Calculated properties

* BaTi6Tc4Bi2 (P4/mmm): DFT (r2SCAN) ρ 7.72 g/cm^3, atomisation energy per atom 5.19 eV per atom, N(EF) 0.549 per eV per atom
* Ta2WO8 (Cm, No. 8): DFT-PBEsol ρ 7.273 g/cm^3, ⟨dNN⟩ 1.885 angstrom, a 21.00 angstrom, b-axis length 3.830 angstrom, unit cell dimension c 3.825 angstrom, angle between the a and c axes of the conventional cell 90.01 deg
* Cd2N2Se3S3 (P1): r2SCAN+D3(BJ) ρ 4.965 g/cm^3, ⟨dNN⟩ 1.932 angstrom, a 5.926 angstrom, b-axis length 5.934 angstrom, unit cell dimension c 7.266 angstrom, mean nearest-neighbour distance of Se 1.879 angstrom
* BaPtGa2 (R-3m): DFT (r2SCAN) ρ 8.114 g/cm^3, ⟨dNN⟩ 2.790 angstrom, a 4.331 angstrom, unit cell dimension c 17.83 angstrom, average of the 6 shortest interatomic distances from the Pt site 2.575 angstrom
* BaSrAl4S4Se4 (C222): DFT (r2SCAN) ρ 3.474 g/cm^3, ⟨dNN⟩ 2.437 angstrom, a 6.083 angstrom, b-axis length 11.00 angstrom, unit cell dimension c 11.10 angstrom, mean bond length at the Ba site for 8-fold coordination 3.328 angstrom
* half-Heusler ZrRuSb: DFT (r2SCAN) ρ 8.29 g/cm^3, energy relative to competing phases 60 meV per atom, atomisation energy per atom 5.51 eV per atom, N(EF) 1.32 per eV per atom
* YIr2B (P6222, No. 180): DFT (r2SCAN) ρ 12.8 g/cm^3
* Co3Ni7 (C2/m, No. 12): DFT (r2SCAN) ρ 9.21 g/cm^3, energy relative to competing phases 18 meV per atom, atomisation energy per atom 4.67 eV per atom, N(EF) 0.89 per eV per atom
* Ca3Lu4O9 (C2/m): DFT (r2SCAN) ρ 7.45 g/cm^3, energy relative to competing phases 40 meV per atom, atomisation energy per atom 6.65 eV per atom
* AgAuIn2S4 (I-42m, No. 121): r2SCAN+rVV10 ρ 5.74 g/cm^3, energy relative to competing phases 94 meV per atom, atomisation energy per atom 3.52 eV per atom
* Ge2S3F2 (R3c, No. 161): r2SCAN+rVV10 ρ 2.88 g/cm^3, energy relative to competing phases 44 meV per atom, atomisation energy per atom 3.87 eV per atom
* MnCo8 (I4/mmm, No. 139): DFT (r2SCAN) ρ 8.73 g/cm^3, atomisation energy per atom 4.54 eV per atom, N(EF) 0.58 per eV per atom
* Ca3Ir2Sn2 (Pbcm): r2SCAN+rVV10 ρ 7.40 g/cm^3, energy relative to competing phases -10 meV per atom, atomisation energy per atom 4.79 eV per atom, N(EF) 0.28 per eV per atom
* KAg3Au2 (P6/mmm, No. 191): DFT (r2SCAN) ρ 9.66 g/cm^3, energy relative to competing phases 33 meV per atom, atomisation energy per atom 2.85 eV per atom, N(EF) 0.23 per eV per atom
* Cu6Al (R-3, No. 148): DFT (r2SCAN) ρ 8.14 g/cm^3
* ZnIn2SnP4 (I-42m, No. 121): DFT (r2SCAN) ρ 4.62 g/cm^3, energy relative to competing phases 8 meV per atom, atomisation energy per atom 3.20 eV per atom
* ZrSbAs (Cmcm, No. 63): r2SCAN+rVV10 ρ 7.64 g/cm^3, energy relative to competing phases 316 meV per atom, atomisation energy per atom 4.53 eV per atom, N(EF) 0.37 per eV per atom
* CuGeAsTe (R3m, No. 160): DFT (r2SCAN) ρ 5.73 g/cm^3, energy relative to competing phases 49 meV per atom, atomisation energy per atom 3.28 eV per atom, N(EF) 0.25 per eV per atom
* Co23B6 (Fm-3m, No. 225): DFT (r2SCAN) ρ 8.49 g/cm^3, atomisation energy per atom 5.09 eV per atom, N(EF) 0.76 per eV per atom
* PbMg15Te16 (I-43m, No. 217): DFT (r2SCAN) ρ 3.93 g/cm^3, energy relative to competing phases 24 meV per atom, atomisation energy per atom 3.03 eV per atom
* amorphous Zr50B31Al19: DFT (r2SCAN) (remark: a learned potential made the glass) mass density 5.44 g/cm^3
* C20H10N4S2 (P-1, No. 2): rVV10 ρ 1.548 g/cm^3, ⟨dNN⟩ 1.210 angstrom, a 3.774 angstrom, b-axis length 7.033 angstrom, unit cell dimension c 15.04 angstrom, mean distance between the S site and its first-shell neighbors 1.682 angstrom
* Zn2GeS4 (I-4): DFT (r2SCAN) ρ 3.80 g/cm^3, energy relative to competing phases 19 meV per atom, atomisation energy per atom 3.36 eV per atom
* Sc2ZrTaN5 (P-1, No. 2): DFT (r2SCAN) ρ 6.30 g/cm^3, energy relative to competing phases 44 meV per atom, atomisation energy per atom 6.85 eV per atom